Computed values

Co2PdPt5 in I4/mmm by EAM (force field) => lowest zone-center optical phonon frequency (negative if imaginary) 68.29 cm-1
2H-TaSe2, +3.38% shear strain between [1-100] and [0001] by rVV10 => lowest zone-center optical phonon frequency (negative if imaginary) 14.64 cm-1
SnHgSe2 in P63mc by LDA => lowest zone-center optical phonon frequency (negative if imaginary) 14.67 cm-1
TiMo3S5Te3 in P3m1 by r²SCAN+D3(BJ) => lowest zone-center optical phonon frequency (negative if imaginary) 18.01 cm-1